DFT results

Q: What does HSE06+SOC give for holes in the valence band of monoclinic Na₂TiO₃ (#15)?
A: The maximum power factor per unit relaxation time (PF/τ) at 300 K is 14 ×10¹⁰ W/(m K² s), the maximum power factor per unit relaxation time (PF/τ) at 600 K is 27 ×10¹⁰ W/(m K² s) and the maximum power factor per unit relaxation time (PF/τ) at 900 K is 31 ×10¹⁰ W/(m K² s).

Q: What does HSE06+SOC give for holes in Sr3TeSe2 (Immm)?
A: The maximum power factor per unit relaxation time (PF/τ) at 300 K is 4.3 ×10¹⁰ W/(m K² s), the maximum power factor per unit relaxation time (PF/τ) at 600 K is 14 ×10¹⁰ W/(m K² s) and the maximum power factor per unit relaxation time (PF/τ) at 900 K is 25 ×10¹⁰ W/(m K² s).

Q: What does r2SCAN+SOC give for holes in NiP2Se6 (C2) (remark: The undoped crystal's own electrons and holes change the coefficient by 10 μV/K or more up to 10¹⁸ per cm³ at 300 K, up to 10²⁰ at 600 K and up to 10²¹ at 900 K, and the second set's often at heavier doping and lower temperature too. Those values, of which some even have their sign reversed, hang on the gap, and on giving electrons and holes the same relaxation time. r2SCAN usually makes a gap too narrow. HSE06 gives these bands a gap of 0.56 eV)?
A: The maximum power factor per unit relaxation time (PF/τ) at 300 K is 10 ×10¹⁰ W/(m K² s), the maximum power factor per unit relaxation time (PF/τ) at 600 K is 23 ×10¹⁰ W/(m K² s) and the maximum power factor per unit relaxation time (PF/τ) at 900 K is 26 ×10¹⁰ W/(m K² s).

Task: estimate the r2SCAN+SOC result for holes in the valence band of orthorhombic Sr₂ZnO₃ (#62).
Answer: maximum power factor per unit relaxation time (PF/τ) at 300 K 9.4 ×10¹⁰ W/(m K² s) and maximum power factor per unit relaxation time (PF/τ) at 900 K 21 ×10¹⁰ W/(m K² s)

Task: estimate the r2SCAN+SOC result for n-type conduction in monoclinic Ag₂HgGeTe₂S₂ (#5) (remark: The undoped crystal's own electrons and holes change the coefficient by 10 μV/K or more up to 10¹⁸ per cm³ at 600 K and up to 10¹⁹ at 900 K, and the second set's often at heavier doping and lower temperature too. Those values hang on the gap, and on giving electrons and holes the same relaxation time. r2SCAN usually makes a gap too narrow. HSE06 gives these bands a gap of 0.75 eV).
Answer: peak relaxation-time-normalized power factor at 300 K with S at least 100 μV K⁻¹ in absolute value 1.2 ×10¹⁰ W/(m K² s) and peak relaxation-time-normalized power factor at 600 K with S at least 100 μV K⁻¹ in absolute value 8.6 ×10¹⁰ W/(m K² s)

Task: estimate the r2SCAN+SOC result for n-type conduction in orthorhombic Sr₂LaGaO₅ (#69).
Answer: maximum power factor per unit relaxation time (PF/τ) at 300 K 9.4 ×10¹⁰ W/(m K² s), maximum power factor per unit relaxation time (PF/τ) at 600 K 15 ×10¹⁰ W/(m K² s) and maximum power factor per unit relaxation time (PF/τ) at 900 K 15 ×10¹⁰ W/(m K² s)

Q: What does r2SCAN+SOC give for holes in the valence band of chalcopyrite ZnSiSb₂ (remark: The undoped crystal's own electrons and holes change the coefficient by 10 μV/K or more up to 10¹⁹ per cm³ at 900 K, and the second set's often at heavier doping and lower temperature too. Those values hang on the gap, and on giving electrons and holes the same relaxation time. r2SCAN usually makes a gap too narrow. HSE06 gives these bands a gap of 1.02 eV)?
A: The maximum power factor per unit relaxation time (PF/τ) at 300 K is 4.8 ×10¹⁰ W/(m K² s), the maximum power factor per unit relaxation time (PF/τ) at 600 K is 19 ×10¹⁰ W/(m K² s) and the maximum power factor per unit relaxation time (PF/τ) at 900 K is 39 ×10¹⁰ W/(m K² s).

Q: What does r2SCAN+SOC give for holes in the valence band of tetragonal AgAl₃As₂Se₂ (#115)?
A: The maximum power factor per unit relaxation time (PF/τ) at 300 K is 16 ×10¹⁰ W/(m K² s), the maximum power factor per unit relaxation time (PF/τ) at 600 K is 36 ×10¹⁰ W/(m K² s) and the maximum power factor per unit relaxation time (PF/τ) at 900 K is 47 ×10¹⁰ W/(m K² s).

Q: What does HSE06+SOC give for holes in the valence band of rhombohedral NaCd₄P₃ (#166)?
A: The maximum power factor per unit relaxation time (PF/τ) at 300 K is 7.1 ×10¹⁰ W/(m K² s), the maximum power factor per unit relaxation time (PF/τ) at 600 K is 18 ×10¹⁰ W/(m K² s) and the maximum power factor per unit relaxation time (PF/τ) at 900 K is 35 ×10¹⁰ W/(m K² s).

Task: estimate the HSE06+SOC result for n-type conduction in trigonal Ba₃TiSn₂O₉ (#164).
Answer: peak relaxation-time-normalized power factor at 300 K with S at least 100 μV K⁻¹ in absolute value 2.4 ×10¹⁰ W/(m K² s) and peak relaxation-time-normalized power factor at 600 K with S at least 100 μV K⁻¹ in absolute value 6.2 ×10¹⁰ W/(m K² s)

Task: estimate the r2SCAN+SOC result for holes in the valence band of orthorhombic SrY₂GeN₄ (#63).
Answer: maximum power factor per unit relaxation time (PF/τ) at 300 K 22 ×10¹⁰ W/(m K² s), maximum power factor per unit relaxation time (PF/τ) at 600 K 38 ×10¹⁰ W/(m K² s) and maximum power factor per unit relaxation time (PF/τ) at 900 K 48 ×10¹⁰ W/(m K² s)

Task: estimate the HSE06+SOC result for electrons in ZnGa2GeN4 (I-42m).
Answer: maximum power factor per unit relaxation time (PF/τ) at 300 K 1.8 ×10¹⁰ W/(m K² s), maximum power factor per unit relaxation time (PF/τ) at 600 K 5.1 ×10¹⁰ W/(m K² s) and maximum power factor per unit relaxation time (PF/τ) at 900 K 9.1 ×10¹⁰ W/(m K² s)

Task: estimate the HSE06+SOC result for n-type conduction in scheelite-type yttrium orthovanadate.
Answer: maximum power factor per unit relaxation time (PF/τ) at 300 K 19 ×10¹⁰ W/(m K² s), maximum power factor per unit relaxation time (PF/τ) at 600 K 32 ×10¹⁰ W/(m K² s) and maximum power factor per unit relaxation time (PF/τ) at 900 K 34 ×10¹⁰ W/(m K² s)

Q: What does HSE06+SOC give for holes in the valence band of orthorhombic YBiSn₂O₇ (#74)?
A: The maximum power factor per unit relaxation time (PF/τ) at 300 K is 5.0 ×10¹⁰ W/(m K² s), the maximum power factor per unit relaxation time (PF/τ) at 600 K is 15 ×10¹⁰ W/(m K² s) and the maximum power factor per unit relaxation time (PF/τ) at 900 K is 26 ×10¹⁰ W/(m K² s).

Q: What does HSE06+SOC give for n-type conduction in monoclinic Mg₂ZnTe₃ (#9)?
A: The maximum power factor per unit relaxation time (PF/τ) at 300 K is 7.9 ×10¹⁰ W/(m K² s), the maximum power factor per unit relaxation time (PF/τ) at 600 K is 30 ×10¹⁰ W/(m K² s) and the maximum power factor per unit relaxation time (PF/τ) at 900 K is 55 ×10¹⁰ W/(m K² s).

Task: estimate the HSE06+SOC result for holes in the valence band of triclinic magnesium pyroborate (Mg₂B₂O₅) (#2).
Answer: maximum power factor per unit relaxation time (PF/τ) at 300 K 12 ×10¹⁰ W/(m K² s), maximum power factor per unit relaxation time (PF/τ) at 600 K 12 ×10¹⁰ W/(m K² s) and maximum power factor per unit relaxation time (PF/τ) at 900 K 11 ×10¹⁰ W/(m K² s)